Simulation summary

## SnLaSb3 [Pbcm]
r2SCAN+rVV10 results
density of states at the Fermi level with spin-orbit coupling: 0.38 per eV per atom

## AuSb3Se3 [P21/m]
r2SCAN+rVV10 results
density of states at the Fermi level with spin-orbit coupling: 0.32 per eV per atom